Formula; Space group; Theory; Elastic stiffness constant C44 [GPa]; Elastic stiffness constant C55 [GPa]; Elastic stiffness constant C66 [GPa]; Elastic stiffness constant C15 [GPa]; Elastic stiffness constant C25 [GPa]; Elastic stiffness constant C35 [GPa]
Zn2P2S6; C2/m; r²SCAN+rVV10; 7.6; 7.9; 43.1; 2.8; -3.0; -0.2